Computed values

- hexagonal PrAg2Al3 (P6/mmm, No. 191): r2SCAN meta-GGA volume of the unit cell 116.7 Å³, number of atoms in the cell 6
- monoclinic AlGa$_3$Sb$_3$As (Cm, No. 8): DFT (PBE) volume of the unit cell 459.7 Å³, number of formula units Z 2
- diamond (C): MS0 volume of the unit cell (8 atoms) 44.98 Å³
- monoclinic Sc$_6$AsSe$_5$ (C2/m, No. 12): DFT (PBEsol) volume of the unit cell 474.7 Å³, number of formula units Z 2, volume per atom 19.78 Å³
- chalcopyrite ZnGeAs2 (I-42d): DFT (PBEsol) volume of the unit cell 358.9 Å³, number of atoms in the cell 16, volume per atom 22.43 Å³
- tetragonal Fe$_3$CoPdNi (P4mm, No. 99): DFT (PBEsol) volume of the unit cell 70.11 Å³, number of atoms in the cell 6
- orthorhombic ordered Ga$_{0.75}$Al$_{0.25}$P$_{0.75}$As$_{0.25}$ (Amm2, No. 38): GFN1-xTB (tight binding) volume of the unit cell 358.7 Å³, number of atoms in the cell 16, volume per atom 22.42 Å³
- Hf4MoSi3 (I4/mcm): DFT (PBEsol) volume of the unit cell (Z = 4) 543.7 Å³
- orthorhombic Pb$_2$BiTaO$_6$ (Pmm2, No. 25): rev-vdW-DF2 volume of the unit cell 169.6 Å³, number of atoms in the cell 10
- tetragonal TiNbCu$_2$Al$_4$ (P$\bar{4}$m2, No. 115): revPBE volume of the unit cell 124.0 Å³, number of formula units Z 1
- rhombohedral CdZn$_6$S$_7$ (R3m, No. 160): HSE06 hybrid DFT volume of the unit cell (hexagonal axes, 42 atoms) 869.3 Å³, volume per atom 20.70 Å³
- tetragonal Sr$_2$PtCd$_3$Ga$_4$ (P$\bar{4}$m2, No. 115): r²SCAN+SOC volume of the unit cell 226.3 Å³, number of formula units Z 1